DFT results

Formula  Space group  Theory  Remark  Result
Ag6 S8 Ta1 V1  P-4m2  r2SCAN with spin–orbit coupling  The undoped crystal's own electrons and holes change the coefficient by 10 μV/K or more up to 10¹⁸ per cm³ at 900 K, and the second set's often at heavier doping and lower temperature too. Those values hang on the gap, and on giving electrons and holes the same relaxation time. r2SCAN usually makes a gap too narrow. HSE06 gives these bands a gap of 1.84 eV  relaxation-time-normalized electrical conductivity of the undoped crystal at 600 K 0.0010 ×10¹⁸ per Ω m s; relaxation-time-normalized electrical conductivity of the undoped crystal at 900 K 0.042 ×10¹⁸ per Ω m s
GaGeAsS  P3m1  HSE06 with spin–orbit coupling  -  undoped electrical conductivity over relaxation time along the a axis at 900 K 0.00070 ×10¹⁸ per Ω m s; intrinsic σ/τ along c at 900 K 0.0014 ×10¹⁸ per Ω m s
Pb6 Se5  C2/m  HSE06 with spin–orbit coupling  -  undoped electrical conductivity over relaxation time along the best-conducting direction at 300 K 52 ×10¹⁸ per Ω m s; undoped electrical conductivity over relaxation time along the best-conducting direction at 600 K 64 ×10¹⁸ per Ω m s; undoped electrical conductivity over relaxation time along the best-conducting direction at 900 K 78 ×10¹⁸ per Ω m s; σ_2/τ (undoped, 300 K) 42 ×10¹⁸ per Ω m s; σ_2/τ (undoped, 600 K) 49 ×10¹⁸ per Ω m s; σ_2/τ (undoped, 900 K) 56 ×10¹⁸ per Ω m s
Cu1 Sb1 Sr1 Te3  P2_1/m  r2SCAN with spin–orbit coupling  The undoped crystal's own electrons and holes change the coefficient by 10 μV/K or more up to 10¹⁹ per cm³ at 600 K and up to 10²⁰ at 900 K, and the second set's often at heavier doping and lower temperature too. Those values, of which some even have their sign reversed, hang on the gap, and on giving electrons and holes the same relaxation time. r2SCAN usually makes a gap too narrow. HSE06 gives these bands a gap of 0.89 eV  relaxation-time-normalized conductivity at 300 K (undoped, third-highest principal value) 7.5e-05 ×10¹⁸ per Ω m s; relaxation-time-normalized conductivity at 600 K (undoped, third-highest principal value) 0.0095 ×10¹⁸ per Ω m s; relaxation-time-normalized conductivity at 900 K (undoped, third-highest principal value) 0.055 ×10¹⁸ per Ω m s
Ba1 Sn1  Cmcm  r2SCAN with spin–orbit coupling  The undoped crystal's own electrons and holes change the coefficient by 10 μV/K or more up to 10²⁰ per cm³ at 300 K, up to 10²⁰ at 600 K and up to 10²¹ at 900 K, and the second set's often at heavier doping and lower temperature too. Those values, of which some even have their sign reversed, hang on the overlap, and on giving electrons and holes the same relaxation time. r2SCAN can close a real gap. HSE06 gives these bands no gap  intrinsic σ/τ along c at 300 K 98 ×10¹⁸ per Ω m s; intrinsic σ/τ along c at 600 K 100 ×10¹⁸ per Ω m s; intrinsic σ/τ along c at 900 K 110 ×10¹⁸ per Ω m s
As2 Rb2 Si1  Ibam  HSE06 with spin–orbit coupling  -  undoped electrical conductivity over relaxation time along the a axis at 900 K 0.00010 ×10¹⁸ per Ω m s; ratio of b-axis electrical conductivity to relaxation time at 900 K without doping 6.2e-05 ×10¹⁸ per Ω m s; intrinsic σ/τ along c at 900 K 0.00046 ×10¹⁸ per Ω m s
Ag2 Ga2 Se1 Te3  C2  r2SCAN with spin–orbit coupling  The undoped crystal's own electrons and holes change the coefficient by 10 μV/K or more up to 10¹⁸ per cm³ at 900 K, and the second set's often at heavier doping and lower temperature too. Those values hang on the gap, and on giving electrons and holes the same relaxation time. r2SCAN usually makes a gap too narrow. HSE06 gives these bands a gap of 1.11 eV  relaxation-time-normalized electrical conductivity of the undoped crystal at 600 K 0.0039 ×10¹⁸ per Ω m s; relaxation-time-normalized electrical conductivity of the undoped crystal at 900 K 0.065 ×10¹⁸ per Ω m s
TiS3  P21/m  HSE06 with spin–orbit coupling  -  relaxation-time-normalized electrical conductivity of the undoped crystal at 600 K 0.00020 ×10¹⁸ per Ω m s; relaxation-time-normalized electrical conductivity of the undoped crystal at 900 K 0.011 ×10¹⁸ per Ω m s
Ge1 P4 Sn1 Zn2  I-4  HSE06 with spin–orbit coupling  -  undoped electrical conductivity over relaxation time along the a axis at 900 K 0.00011 ×10¹⁸ per Ω m s; intrinsic σ/τ along c at 900 K 0.00010 ×10¹⁸ per Ω m s
tantalum nickel sulfide (Ta2NiS5)  Cmcm  HSE06 with spin–orbit coupling  -  intrinsic σ/τ along c at 300 K 0.00029 ×10¹⁸ per Ω m s; intrinsic σ/τ along c at 600 K 0.066 ×10¹⁸ per Ω m s; intrinsic σ/τ along c at 900 K 0.46 ×10¹⁸ per Ω m s
Al1 Cu2 In1 Te4  I-42m  r2SCAN with spin–orbit coupling  The undoped crystal's own electrons and holes change the coefficient by 10 μV/K or more up to 10¹⁸ per cm³ at 600 K and up to 10¹⁹ at 900 K, and the second set's often at heavier doping and lower temperature too. Those values, of which some even have their sign reversed, hang on the gap, and on giving electrons and holes the same relaxation time. r2SCAN usually makes a gap too narrow. HSE06 gives these bands a gap of 1.00 eV  undoped electrical conductivity over relaxation time along the a axis at 300 K 0.00010 ×10¹⁸ per Ω m s; undoped electrical conductivity over relaxation time along the a axis at 600 K 0.041 ×10¹⁸ per Ω m s; undoped electrical conductivity over relaxation time along the a axis at 900 K 0.40 ×10¹⁸ per Ω m s; intrinsic σ/τ along c at 300 K 8e-05 ×10¹⁸ per Ω m s; intrinsic σ/τ along c at 600 K 0.031 ×10¹⁸ per Ω m s; intrinsic σ/τ along c at 900 K 0.28 ×10¹⁸ per Ω m s
orthorhombic AISe  -  HSE06 with spin–orbit coupling  -  undoped electrical conductivity over relaxation time along the a axis at 600 K 0.00023 ×10¹⁸ per Ω m s; undoped electrical conductivity over relaxation time along the a axis at 900 K 0.011 ×10¹⁸ per Ω m s; ratio of b-axis electrical conductivity to relaxation time at 600 K without doping 0.00021 ×10¹⁸ per Ω m s; ratio of b-axis electrical conductivity to relaxation time at 900 K without doping 0.010 ×10¹⁸ per Ω m s; intrinsic σ/τ along c at 600 K 0.00024 ×10¹⁸ per Ω m s; intrinsic σ/τ along c at 900 K 0.011 ×10¹⁸ per Ω m s
In6 Se7  P2_1/m  r2SCAN with spin–orbit coupling  The undoped crystal's own electrons and holes change the coefficient by 10 μV/K or more up to 10¹⁹ per cm³ at 300 K, up to 10¹⁹ at 600 K and up to 10²⁰ at 900 K, and the second set's often at heavier doping and lower temperature too. Those values, of which some even have their sign reversed, hang on the gap, and on giving electrons and holes the same relaxation time. r2SCAN usually makes a gap too narrow. HSE06 gives these bands a gap of 0.30 eV  relaxation-time-normalized conductivity at 300 K (undoped, third-highest principal value) 0.17 ×10¹⁸ per Ω m s; relaxation-time-normalized conductivity at 600 K (undoped, third-highest principal value) 0.81 ×10¹⁸ per Ω m s; relaxation-time-normalized conductivity at 900 K (undoped, third-highest principal value) 1.8 ×10¹⁸ per Ω m s
Ba2 O2 Se1 Te1 Zn2  P3m1  HSE06 with spin–orbit coupling  -  relaxation-time-normalized electrical conductivity of the undoped crystal at 900 K 0.00016 ×10¹⁸ per Ω m s
Ag2 In2 Se6 Si1  Cc  HSE06 with spin–orbit coupling  -  relaxation-time-normalized electrical conductivity of the undoped crystal at 900 K 0.00097 ×10¹⁸ per Ω m s
As4 Be2 Ge1 Si1  I-4  HSE06 with spin–orbit coupling  -  relaxation-time-normalized electrical conductivity of the undoped crystal at 600 K 4.2e-05 ×10¹⁸ per Ω m s; relaxation-time-normalized electrical conductivity of the undoped crystal at 900 K 0.0036 ×10¹⁸ per Ω m s
HfTiS6  Pm  HSE06 with spin–orbit coupling  -  relaxation-time-normalized electrical conductivity of the undoped crystal at 900 K 0.0011 ×10¹⁸ per Ω m s
As1 S1 Se1  C2/m  r2SCAN with spin–orbit coupling  The undoped crystal's own electrons and holes change the coefficient by 10 μV/K or more up to 10¹⁹ per cm³ at 600 K and up to 10²⁰ at 900 K, and the second set's often at heavier doping and lower temperature too. Those values, of which some even have their sign reversed, hang on the gap, and on giving electrons and holes the same relaxation time. r2SCAN usually makes a gap too narrow. HSE06 gives these bands a gap of 0.69 eV  relaxation-time-normalized electrical conductivity of the undoped crystal at 300 K 0.0050 ×10¹⁸ per Ω m s; relaxation-time-normalized electrical conductivity of the undoped crystal at 600 K 0.41 ×10¹⁸ per Ω m s; relaxation-time-normalized electrical conductivity of the undoped crystal at 900 K 2.2 ×10¹⁸ per Ω m s
ZrGeTe3Se  Cmc21  r2SCAN with spin–orbit coupling  The undoped crystal's own electrons and holes change the coefficient by 10 μV/K or more up to 10¹⁸ per cm³ at 600 K and up to 10¹⁹ at 900 K, and the second set's often at heavier doping and lower temperature too. Those values hang on the gap, and on giving electrons and holes the same relaxation time. r2SCAN usually makes a gap too narrow. HSE06 gives these bands a gap of 0.84 eV  undoped electrical conductivity over relaxation time along the a axis at 300 K 3.4e-05 ×10¹⁸ per Ω m s; undoped electrical conductivity over relaxation time along the a axis at 600 K 0.025 ×10¹⁸ per Ω m s; undoped electrical conductivity over relaxation time along the a axis at 900 K 0.30 ×10¹⁸ per Ω m s; ratio of b-axis electrical conductivity to relaxation time at 300 K without doping 2.2e-05 ×10¹⁸ per Ω m s; ratio of b-axis electrical conductivity to relaxation time at 600 K without doping 0.013 ×10¹⁸ per Ω m s; ratio of b-axis electrical conductivity to relaxation time at 900 K without doping 0.13 ×10¹⁸ per Ω m s
chalcopyrite CdSnSb2  -  r2SCAN with spin–orbit coupling  The undoped crystal's own electrons and holes change the coefficient by 10 μV/K or more up to 10¹⁹ per cm³ at 300 K, up to 10¹⁹ at 600 K and up to 10²⁰ at 900 K, and the second set's often at heavier doping and lower temperature too. Those values, of which some even have their sign reversed, hang on the gap, and on giving electrons and holes the same relaxation time. r2SCAN usually makes a gap too narrow  relaxation-time-normalized electrical conductivity of the undoped crystal at 300 K 0.39 ×10¹⁸ per Ω m s; relaxation-time-normalized electrical conductivity of the undoped crystal at 600 K 1.2 ×10¹⁸ per Ω m s; relaxation-time-normalized electrical conductivity of the undoped crystal at 900 K 2.7 ×10¹⁸ per Ω m s
InGaN2  I-42d  HSE06 with spin–orbit coupling  -  relaxation-time-normalized electrical conductivity of the undoped crystal at 900 K 0.00070 ×10¹⁸ per Ω m s
As1 B1 Si2  I-42d  HSE06 with spin–orbit coupling  -  undoped electrical conductivity over relaxation time along the a axis at 300 K 2.6e-05 ×10¹⁸ per Ω m s; undoped electrical conductivity over relaxation time along the a axis at 600 K 0.027 ×10¹⁸ per Ω m s; undoped electrical conductivity over relaxation time along the a axis at 900 K 0.36 ×10¹⁸ per Ω m s; intrinsic σ/τ along c at 300 K 9.6e-06 ×10¹⁸ per Ω m s; intrinsic σ/τ along c at 600 K 0.010 ×10¹⁸ per Ω m s; intrinsic σ/τ along c at 900 K 0.14 ×10¹⁸ per Ω m s
Cd1 S1 Te4 Zn4  Imm2  r2SCAN with spin–orbit coupling  -  relaxation-time-normalized electrical conductivity of the undoped crystal at 900 K 0.00068 ×10¹⁸ per Ω m s
ZrS3  P21/m  r2SCAN with spin–orbit coupling  -  undoped electrical conductivity over relaxation time along the best-conducting direction at 900 K 0.0035 ×10¹⁸ per Ω m s; σ_2/τ (undoped, 900 K) 0.00085 ×10¹⁸ per Ω m s; relaxation-time-normalized conductivity at 900 K (undoped, third-highest principal value) 0.00024 ×10¹⁸ per Ω m s